Q: What does r2SCAN + spin-orbit coupling give for η-manganese(II) nitride in #139?
A: The m_L(N) with spins along the c direction is -0.003 μB and the m_orb(N) for M ∥ a is 0.000 μB.

Q: What does r2SCAN + spin-orbit coupling give for MnRu2As in #225?
A: The Ru orbital moment for magnetization along [1 1 −1] is -0.012 μB and the Ru orbital moment for magnetization along [1 −1 0] is -0.001 μB.

Q: What does r2SCAN + spin-orbit coupling give for GaTiV2O6 in #146?
A: The m_L(Ti) with spins along the c direction is -0.001 μB and the m_orb(Ti) for M ∥ a is -0.003 μB.

Task: estimate the r2SCAN + spin-orbit coupling result for Mn3RhAl4 in #10.
Answer: orbital magnetic moment of rhodium with spins along the b axis 0.003 μB

Task: estimate the r2SCAN + spin-orbit coupling result for Y2CoOs3 in R-3m.
Answer: m_L(Co) with spins along the c direction 0.113 μB and m_orb(Co) for M ∥ a 0.117 μB

Q: What does r2SCAN + spin-orbit coupling give for NaCrVCl6 in #163?
A: The m_L(V) with spins along the c direction is -0.026 μB and the V orbital moment for magnetization along [1 −1 0] is -0.025 μB.

Task: estimate the r2SCAN + spin-orbit coupling result for Mn3FePd12 in #123.
Answer: m_L(Fe) with spins along the c direction 0.050 μB

Q: What does r2SCAN + spin-orbit coupling give for Ti8CoAg3 in #123?
A: The m_L(Co) with spins along the c direction is 0.034 μB.

Task: estimate the r2SCAN + spin-orbit coupling result for Zr2V3Fe in #194.
Answer: m_L(Zr) with spins along the c direction 0.000 μB, m_L(V) with spins along the c direction -0.013 μB and m_orb(Zr) for M ∥ a -0.003 μB